Within r²SCAN + SOC, electrons in AgCuCdSiS4 (I-4) is found to have a maximum power factor per unit relaxation time (PF/τ) at room temperature of 1.9 ×10¹⁰ W/(m K² s), a maximum power factor per unit relaxation time (PF/τ) at 600 K of 5.1 ×10¹⁰ W/(m K² s) and a maximum power factor per unit relaxation time (PF/τ) at 900 K of 9.2 ×10¹⁰ W/(m K² s). Within HSE06 + SOC, electrons in CaPdTe (P63/mmc) is found to have a maximum power factor per unit relaxation time (PF/τ) at room temperature of 23 ×10¹⁰ W/(m K² s), a maximum power factor per unit relaxation time (PF/τ) at 600 K of 71 ×10¹⁰ W/(m K² s) and a maximum power factor per unit relaxation time (PF/τ) at 900 K of 120 ×10¹⁰ W/(m K² s). Conduction electrons in Zr₂N₂S (P-3m1) was studied in r²SCAN + SOC (remark: The undoped crystal's own electrons and holes change the coefficient by 10 μV/K or more up to 10¹⁸ per cm³ at 900 K, and the second set's often at heavier doping and lower temperature too. Those values hang on the gap, and on giving electrons and holes the same relaxation time. r2SCAN usually makes a gap too narrow. HSE06 gives these bands a gap of 1.42 eV), where its maximum power factor per unit relaxation time (PF/τ) at room temperature equals 6.1 ×10¹⁰ W/(m K² s), its maximum power factor per unit relaxation time (PF/τ) at 600 K equals 17 ×10¹⁰ W/(m K² s) and its maximum power factor per unit relaxation time (PF/τ) at 900 K equals 31 ×10¹⁰ W/(m K² s). Electrons in La2O3 (R-3c) was studied in r²SCAN + SOC, where its (PF/τ)_max (300 K, abs(S) ≥ 100 μV/K) equals 3.3 ×10¹⁰ W/(m K² s) and its (PF/τ)_max (600 K, abs(S) ≥ 100 μV/K) equals 11 ×10¹⁰ W/(m K² s). Within HSE06 + SOC, electrons in LiBH4 (Pnma) is found to have a maximum power factor per unit relaxation time (PF/τ) at room temperature of 29 ×10¹⁰ W/(m K² s), a maximum power factor per unit relaxation time (PF/τ) at 600 K of 57 ×10¹⁰ W/(m K² s) and a maximum power factor per unit relaxation time (PF/τ) at 900 K of 65 ×10¹⁰ W/(m K² s). Hole transport in NbScS₄ (C2/m) was studied in r²SCAN + SOC (remark: The undoped crystal's own electrons and holes change the coefficient by 10 μV/K or more up to 10²⁰ per cm³ at 300 K, up to 10²⁰ at 600 K and up to 10²⁰ at 900 K, and the second set's often at heavier doping and lower temperature too. Those values, of which some even have their sign reversed, hang on the gap, and on giving electrons and holes the same relaxation time. r2SCAN usually makes a gap too narrow. HSE06 gives these bands a gap of 0.32 eV), where its maximum power factor per unit relaxation time (PF/τ) at room temperature equals 10 ×10¹⁰ W/(m K² s), its maximum power factor per unit relaxation time (PF/τ) at 600 K equals 31 ×10¹⁰ W/(m K² s) and its maximum power factor per unit relaxation time (PF/τ) at 900 K equals 53 ×10¹⁰ W/(m K² s). Hole transport in ordered Cd₀.₅Zn₀.₅Te (P3m1) was studied in r²SCAN + SOC, where its maximum power factor per unit relaxation time (PF/τ) at room temperature equals 4.3 ×10¹⁰ W/(m K² s), its maximum power factor per unit relaxation time (PF/τ) at 600 K equals 14 ×10¹⁰ W/(m K² s) and its maximum power factor per unit relaxation time (PF/τ) at 900 K equals 24 ×10¹⁰ W/(m K² s). Conduction electrons in ordered In₁.₅Ga₀.₅O₃ (Cmc2₁) was studied in r²SCAN + SOC, where its maximum power factor per unit relaxation time (PF/τ) at room temperature equals 1.8 ×10¹⁰ W/(m K² s), its maximum power factor per unit relaxation time (PF/τ) at 600 K equals 5.0 ×10¹⁰ W/(m K² s) and its maximum power factor per unit relaxation time (PF/τ) at 900 K equals 9.0 ×10¹⁰ W/(m K² s). Within r²SCAN + SOC, conduction electrons in magnesium molybdate (Cmcm) (remark: The electrons are so heavy that they may hop rather than move in bands, which the calculation assumes) is found to have a maximum power factor per unit relaxation time (PF/τ) at room temperature of 24 ×10¹⁰ W/(m K² s), a maximum power factor per unit relaxation time (PF/τ) at 600 K of 25 ×10¹⁰ W/(m K² s) and a maximum power factor per unit relaxation time (PF/τ) at 900 K of 22 ×10¹⁰ W/(m K² s). Within HSE06 + SOC, conduction electrons in bismuth pyrotitanate (C2/m) is found to have a maximum power factor per unit relaxation time (PF/τ) at room temperature of 4.5 ×10¹⁰ W/(m K² s), a maximum power factor per unit relaxation time (PF/τ) at 600 K of 13 ×10¹⁰ W/(m K² s) and a maximum power factor per unit relaxation time (PF/τ) at 900 K of 21 ×10¹⁰ W/(m K² s). Conduction electrons in Al₃Ca₃SbSi₂O₁₄ (P321) was studied in r²SCAN + SOC, where its maximum power factor per unit relaxation time (PF/τ) at room temperature equals 2.9 ×10¹⁰ W/(m K² s), its maximum power factor per unit relaxation time (PF/τ) at 600 K equals 7.9 ×10¹⁰ W/(m K² s) and its maximum power factor per unit relaxation time (PF/τ) at 900 K equals 13 ×10¹⁰ W/(m K² s). Within r²SCAN + SOC, hole transport in BeCu₂SiS₄ (I-42m) is found to have a maximum power factor per unit relaxation time (PF/τ) at room temperature of 9.8 ×10¹⁰ W/(m K² s), a maximum power factor per unit relaxation time (PF/τ) at 600 K of 35 ×10¹⁰ W/(m K² s) and a maximum power factor per unit relaxation time (PF/τ) at 900 K of 55 ×10¹⁰ W/(m K² s). Within r²SCAN + SOC, conduction electrons in PrBa₂SbO₆ (Fm-3m) is found to have a (PF/τ)_max (300 K, abs(S) ≥ 100 μV/K) of 3.6 ×10¹⁰ W/(m K² s). Within HSE06 + SOC, holes in BaYCuSeS2 (Cmcm) is found to have a (PF/τ)_max (300 K, abs(S) ≥ 100 μV/K) of 6.6 ×10¹⁰ W/(m K² s). Within r²SCAN + SOC, electrons in HgSnS (P21/m) (remark: The undoped crystal's own electrons and holes change the coefficient by 10 μV/K or more up to 10²⁰ per cm³ at 300 K, up to 10²⁰ at 600 K and up to 10²⁰ at 900 K, and the second set's often at heavier doping and lower temperature too. Those values, of which some even have their sign reversed, hang on the overlap, and on giving electrons and holes the same relaxation time. r2SCAN can close a real gap. HSE06 gives these bands no gap) is found to have a maximum power factor per unit relaxation time (PF/τ) at room temperature of 14 ×10¹⁰ W/(m K² s), a maximum power factor per unit relaxation time (PF/τ) at 600 K of 44 ×10¹⁰ W/(m K² s) and a maximum power factor per unit relaxation time (PF/τ) at 900 K of 76 ×10¹⁰ W/(m K² s). Electrons in HfTiO4 (I41/a) was studied in r²SCAN + SOC, where its maximum power factor per unit relaxation time (PF/τ) at room temperature equals 22 ×10¹⁰ W/(m K² s), its maximum power factor per unit relaxation time (PF/τ) at 600 K equals 36 ×10¹⁰ W/(m K² s) and its maximum power factor per unit relaxation time (PF/τ) at 900 K equals 37 ×10¹⁰ W/(m K² s). Within r²SCAN + SOC, hole transport in dicalcium diborate (P2₁/c) is found to have a maximum power factor per unit relaxation time (PF/τ) at room temperature of 12 ×10¹⁰ W/(m K² s), a maximum power factor per unit relaxation time (PF/τ) at 600 K of 14 ×10¹⁰ W/(m K² s) and a maximum power factor per unit relaxation time (PF/τ) at 900 K of 14 ×10¹⁰ W/(m K² s). Within r²SCAN + SOC, hole transport in Cu₂CaF₈ (I422) (remark: The undoped crystal's own electrons and holes change the coefficient by 10 μV/K or more up to 10¹⁸ per cm³ at 900 K, and the second set's often at heavier doping and lower temperature too. Those values hang on the gap, and on giving electrons and holes the same relaxation time. r2SCAN usually makes a gap too narrow. HSE06 gives these bands a gap of 3.84 eV; The holes are so heavy that they may hop rather than move in bands, which the calculation assumes) is found to have a maximum power factor per unit relaxation time (PF/τ) at room temperature of 14 ×10¹⁰ W/(m K² s), a maximum power factor per unit relaxation time (PF/τ) at 600 K of 13 ×10¹⁰ W/(m K² s) and a maximum power factor per unit relaxation time (PF/τ) at 900 K of 10 ×10¹⁰ W/(m K² s). Within r²SCAN + SOC, conduction electrons in α-strontium metatantalate is found to have a (PF/τ)_max (300 K, abs(S) ≥ 100 μV/K) of 7.3 ×10¹⁰ W/(m K² s). Electrons in GaF2 (C2/c) was studied in HSE06 + SOC, where its maximum power factor per unit relaxation time (PF/τ) at room temperature equals 3.1 ×10¹⁰ W/(m K² s), its maximum power factor per unit relaxation time (PF/τ) at 600 K equals 8.6 ×10¹⁰ W/(m K² s) and its maximum power factor per unit relaxation time (PF/τ) at 900 K equals 16 ×10¹⁰ W/(m K² s). Within HSE06 + SOC, conduction electrons in monoclinic Cu₂SiS₃ is found to have a (PF/τ)_max (300 K, abs(S) ≥ 100 μV/K) of 12 ×10¹⁰ W/(m K² s). Conduction electrons in antiperovskite PbSr₃O (Pm-3m) was studied in HSE06 + SOC, where its (PF/τ)_max (900 K, abs(S) ≥ 100 μV/K) equals 21 ×10¹⁰ W/(m K² s). Holes in BaCuScTeSe2 (Cmcm) was studied in HSE06 + SOC, where its maximum power factor per unit relaxation time (PF/τ) at room temperature equals 3.8 ×10¹⁰ W/(m K² s), its maximum power factor per unit relaxation time (PF/τ) at 600 K equals 11 ×10¹⁰ W/(m K² s) and its maximum power factor per unit relaxation time (PF/τ) at 900 K equals 18 ×10¹⁰ W/(m K² s). Within HSE06 + SOC, hole transport in magnesium hexafluorogermanate (Fm-3m) is found to have a maximum power factor per unit relaxation time (PF/τ) at room temperature of 37 ×10¹⁰ W/(m K² s), a maximum power factor per unit relaxation time (PF/τ) at 600 K of 51 ×10¹⁰ W/(m K² s) and a maximum power factor per unit relaxation time (PF/τ) at 900 K of 54 ×10¹⁰ W/(m K² s). Within r²SCAN + SOC, conduction electrons in Ti₂Ca₃O₇ (I4/mmm) is found to have a maximum power factor per unit relaxation time (PF/τ) at room temperature of 8.6 ×10¹⁰ W/(m K² s), a maximum power factor per unit relaxation time (PF/τ) at 600 K of 21 ×10¹⁰ W/(m K² s) and a maximum power factor per unit relaxation time (PF/τ) at 900 K of 32 ×10¹⁰ W/(m K² s). Hole transport in ordered In₀.₂₅Al₀.₇₅As (P-43m) was studied in r²SCAN + SOC, where its maximum power factor per unit relaxation time (PF/τ) at room temperature equals 10 ×10¹⁰ W/(m K² s), its maximum power factor per unit relaxation time (PF/τ) at 600 K equals 38 ×10¹⁰ W/(m K² s) and its maximum power factor per unit relaxation time (PF/τ) at 900 K equals 74 ×10¹⁰ W/(m K² s). Holes in Cd4TeSe3 (Pmm2) was studied in HSE06 + SOC, where its maximum power factor per unit relaxation time (PF/τ) at room temperature equals 6.2 ×10¹⁰ W/(m K² s), its maximum power factor per unit relaxation time (PF/τ) at 600 K equals 15 ×10¹⁰ W/(m K² s) and its maximum power factor per unit relaxation time (PF/τ) at 900 K equals 24 ×10¹⁰ W/(m K² s). Conduction electrons in ordered CuInTe₁.₅S₀.₅ (C2) was studied in r²SCAN + SOC (remark: The undoped crystal's own electrons and holes change the coefficient by 10 μV/K or more up to 10¹⁸ per cm³ at 600 K and up to 10¹⁹ at 900 K, and the second set's often at heavier doping and lower temperature too. Those values hang on the gap, and on giving electrons and holes the same relaxation time. r2SCAN usually makes a gap too narrow. HSE06 gives these bands a gap of 0.85 eV), where its maximum power factor per unit relaxation time (PF/τ) at room temperature equals 3.8 ×10¹⁰ W/(m K² s), its maximum power factor per unit relaxation time (PF/τ) at 600 K equals 13 ×10¹⁰ W/(m K² s) and its maximum power factor per unit relaxation time (PF/τ) at 900 K equals 26 ×10¹⁰ W/(m K² s). Within HSE06 + SOC, conduction electrons in Mg₂OSe (Pmmn) is found to have a maximum power factor per unit relaxation time (PF/τ) at room temperature of 6.5 ×10¹⁰ W/(m K² s), a maximum power factor per unit relaxation time (PF/τ) at 600 K of 23 ×10¹⁰ W/(m K² s) and a maximum power factor per unit relaxation time (PF/τ) at 900 K of 46 ×10¹⁰ W/(m K² s). Hole transport in tetragonal AISe was studied in r²SCAN + SOC (remark: The undoped crystal's own electrons and holes change the coefficient by 10 μV/K or more up to 10¹⁸ per cm³ at 600 K and up to 10¹⁹ at 900 K, and the second set's often at heavier doping and lower temperature too. Those values, of which some even have their sign reversed, hang on the gap, and on giving electrons and holes the same relaxation time. r2SCAN usually makes a gap too narrow. HSE06 gives these bands a gap of 0.90 eV), where its (PF/τ)_max (300 K, abs(S) ≥ 100 μV/K) equals 6.5 ×10¹⁰ W/(m K² s). Within HSE06 + SOC, hole transport in calcium magnesium silicide (Pnma) is found to have a maximum power factor per unit relaxation time (PF/τ) at room temperature of 5.7 ×10¹⁰ W/(m K² s) and a maximum power factor per unit relaxation time (PF/τ) at 900 K of 36 ×10¹⁰ W/(m K² s). Conduction electrons in barite (barium sulphate) was studied in r²SCAN + SOC, where its (PF/τ)_max (300 K, abs(S) ≥ 100 μV/K) equals 2.9 ×10¹⁰ W/(m K² s) and its (PF/τ)_max (600 K, abs(S) ≥ 100 μV/K) equals 7.5 ×10¹⁰ W/(m K² s).